First-principles data

| compound | space group | theory | result |
|---|---|---|---|
| Fr2ReI6 | Fm-3m | r2SCAN+rVV10 | Re 5d electron count per atom (filled states) 5.6; band center ε_5d − E_VBM of occupied Re states -2.58 eV; I 5p electron count per atom (filled states) 5.4; band center ε_5p − E_VBM of occupied I states -1.60 eV |
| trigonal RbBaCrCl6 | P-31c, #163 | r2SCAN+U+rVV10 | Rb 4p electron count per atom (filled states) 6.0; band center ε_4p − E_VBM of occupied Rb states -8.55 eV; Ba 5p electron count per atom (filled states) 6.0; band center ε_5p − E_VBM of occupied Ba states -10.77 eV; Cr 3d electron count per atom (filled states) 4.4; band center ε_3d − E_VBM of occupied Cr states -1.76 eV |
| TlAg3HfS4 | P-43m | r2SCAN+rVV10 | Tl 6s electron count per atom (filled states) 1.9; band center ε_6s − E_VBM of occupied Tl states -4.08 eV; Tl 6p electron count per atom (filled states) 0.9; Ag 4d electron count per atom (filled states) 9.8; band center ε_4d − E_VBM of occupied Ag states -3.26 eV; Hf 5d electron count per atom (filled states) 3.0 |
| Sr3InO | C2/c | r2SCAN+rVV10 | In 5s electron count per atom (filled states) 1.7; normalized first moment of the occupied In 5s projected density of states about EF -4.97 eV; In 5p electron count per atom (filled states) 3.3; normalized first moment of the occupied In 5p projected density of states about EF -0.74 eV; O 2p electron count per atom (filled states) 5.4; normalized first moment of the occupied O 2p projected density of states about EF -4.01 eV |
| YTiIr | P4/nmm | DFT (r2SCAN) | Y 4d electron count per atom (filled states) 2.0; normalized first moment of the occupied Y 4d projected density of states about EF -1.92 eV; Ti 3d electron count per atom (filled states) 2.9; normalized first moment of the occupied Ti 3d projected density of states about EF -2.17 eV; Ir 5d electron count per atom (filled states) 8.0; normalized first moment of the occupied Ir 5d projected density of states about EF -3.11 eV |
| orthorhombic CaCuP2 | Cmcm, #63 | DFT (r2SCAN) | Cu 3d electron count per atom (filled states) 9.7; normalized first moment of the occupied Cu 3d projected density of states about EF -3.81 eV; P 3p electron count per atom (filled states) 4.1; normalized first moment of the occupied P 3p projected density of states about EF -3.81 eV |
| monoclinic Bi5Cu2O12 | C2/m, #12 | r2SCAN+U | Bi 6s electron count per atom (filled states) 1.6; normalized first moment of the occupied Bi 6s projected density of states about EF -8.72 eV; Bi 6p electron count per atom (filled states) 1.2; normalized first moment of the occupied Bi 6p projected density of states about EF -4.29 eV; Cu 3d electron count per atom (filled states) 8.9; normalized first moment of the occupied Cu 3d projected density of states about EF -5.09 eV |
| hexagonal Ca3Ag2AuIn3 | P-62m, #189 | DFT (r2SCAN) | Ag 4d electron count per atom (filled states) 9.8; normalized first moment of the occupied Ag 4d projected density of states about EF -5.22 eV; Au 5d electron count per atom (filled states) 9.6; normalized first moment of the occupied Au 5d projected density of states about EF -5.09 eV; In 5s electron count per atom (filled states) 1.5; normalized first moment of the occupied In 5s projected density of states about EF -5.42 eV |
| monoclinic K3PrEr2Se6 | C2/m, #12 | r2SCAN+rVV10 | K 3p electron count per atom (filled states) 6.0; band center ε_3p − E_VBM of occupied K states -13.13 eV; Pr 5d electron count per atom (filled states) 1.8; Er 5d electron count per atom (filled states) 1.8; Se 4p electron count per atom (filled states) 4.9; band center ε_4p − E_VBM of occupied Se states -1.53 eV |
| orthorhombic Y4AgS2 | Cmcm, #63 | DFT (r2SCAN) | Y 4d electron count per atom (filled states) 2.1; normalized first moment of the occupied Y 4d projected density of states about EF -2.31 eV; Ag 4d electron count per atom (filled states) 9.7; normalized first moment of the occupied Ag 4d projected density of states about EF -5.13 eV; S 3p electron count per atom (filled states) 4.6; normalized first moment of the occupied S 3p projected density of states about EF -5.18 eV |
| triclinic C20H28CuN10O8 | P-1, #2 | r2SCAN+rVV10 | Cu 3d electron count per atom (filled states) 9.3; band center ε_3d − E_VBM of occupied Cu states -2.12 eV; C 2p electron count per atom (filled states) 2.7; band center ε_2p − E_VBM of occupied C states -5.63 eV; O 2p electron count per atom (filled states) 4.5; band center ε_2p − E_VBM of occupied O states -3.49 eV |
| tetragonal Sr2NiCu3As4 | P-4m2, #115 | DFT (r2SCAN) | As 4p electron count per atom (filled states) 4.1; normalized first moment of the occupied As 4p projected density of states about EF -3.60 eV |
| orthorhombic CaYAu2In4 | Amm2, #38 | DFT (r2SCAN) | Y 4d electron count per atom (filled states) 2.1; normalized first moment of the occupied Y 4d projected density of states about EF -2.40 eV; Au 5d electron count per atom (filled states) 9.6; normalized first moment of the occupied Au 5d projected density of states about EF -5.31 eV; In 5s electron count per atom (filled states) 1.2; normalized first moment of the occupied In 5s projected density of states about EF -6.11 eV |
| orthorhombic ScNiSi | Pnma, #62 | DFT (r2SCAN) | Sc 3d electron count per atom (filled states) 1.9; normalized first moment of the occupied Sc 3d projected density of states about EF -2.32 eV; Ni 3d electron count per atom (filled states) 8.9; normalized first moment of the occupied Ni 3d projected density of states about EF -2.31 eV; Si 3p electron count per atom (filled states) 3.3; normalized first moment of the occupied Si 3p projected density of states about EF -3.23 eV |
| trigonal Sc3SeBr7 | P3m1, #156 | r2SCAN+rVV10 | Sc 3d electron count per atom (filled states) 1.6; Se 4p electron count per atom (filled states) 4.6; band center ε_4p − E_VBM of occupied Se states -0.93 eV; Br 4p electron count per atom (filled states) 5.4; band center ε_4p − E_VBM of occupied Br states -1.93 eV |
| orthorhombic ScCoSn | Pnma, #62 | DFT (r2SCAN) | Sn 5p electron count per atom (filled states) 3.3; normalized first moment of the occupied Sn 5p projected density of states about EF -2.93 eV |
| orthorhombic SrCuMn2Se4 | Cmcm, #63 | DFT (r2SCAN) | Cu 3d electron count per atom (filled states) 9.7; normalized first moment of the occupied Cu 3d projected density of states about EF -2.40 eV; Mn 3d electron count per atom (filled states) 5.3; normalized first moment of the occupied Mn 3d projected density of states about EF -3.43 eV; Se 4p electron count per atom (filled states) 5.1; normalized first moment of the occupied Se 4p projected density of states about EF -2.97 eV |
| triclinic AsBr5Cl6 | P-1, #2 | r2SCAN+rVV10 | As 4s electron count per atom (filled states) 1.4; band center ε_4s − E_VBM of occupied As states -12.65 eV; As 4p electron count per atom (filled states) 2.4; Br 4p electron count per atom (filled states) 4.9; band center ε_4p − E_VBM of occupied Br states -2.18 eV; Cl 3p electron count per atom (filled states) 5.3 |
| cubic HgCo2S4 | Fd-3m, #227 | DFT (r2SCAN) | Hg 5d electron count per atom (filled states) 9.9; band center ε_5d − E_VBM of occupied Hg states -7.10 eV; Co 3d electron count per atom (filled states) 7.6; band center ε_3d − E_VBM of occupied Co states -1.77 eV; S 3p electron count per atom (filled states) 4.6; band center ε_3p − E_VBM of occupied S states -3.71 eV |
| Ta5Ga2As | Fmmm | DFT (r2SCAN) | As 4s electron count per atom (filled states) 1.4; normalized first moment of the occupied As 4s projected density of states about EF -12.72 eV; As 4p electron count per atom (filled states) 3.5; normalized first moment of the occupied As 4p projected density of states about EF -5.02 eV |
| orthorhombic KNaGeF6 | Pnma, #62 | DFT (r2SCAN) | F 2p electron count per atom (filled states) 5.6; band center ε_2p − E_VBM of occupied F states -1.37 eV |
| tetragonal ScRhGe | P4/nmm, #129 | DFT (r2SCAN) | Ge 4p electron count per atom (filled states) 3.1; normalized first moment of the occupied Ge 4p projected density of states about EF -3.24 eV |
| Ag6ZnSn | P-1 | DFT (r2SCAN) | Sn 5p electron count per atom (filled states) 3.2; normalized first moment of the occupied Sn 5p projected density of states about EF -3.23 eV |
| PbIr2O6 | P-31m | DFT (r2SCAN) | Pb 6s electron count per atom (filled states) 1.8; normalized first moment of the occupied Pb 6s projected density of states about EF -6.30 eV; Pb 6p electron count per atom (filled states) 0.8; normalized first moment of the occupied Pb 6p projected density of states about EF -4.65 eV; Ir 5d electron count per atom (filled states) 6.4; normalized first moment of the occupied Ir 5d projected density of states about EF -4.14 eV |